DFT results

compound	space group	method	result
tetragonal Mo4VTi	No. 123	r²SCAN	ε_2^inter(0.5 eV) 53; ε_2^inter(0.75 eV) 53; ε_2^inter(1 eV) 54; ε_2^inter(1.25 eV) 40; ε_2^inter(1.5 eV) 35; ε_2^inter(2 eV) 28
monoclinic Ag2RbIBr2	No. 11	r²SCAN+rVV10	atomic volume 32.0 Å³/atom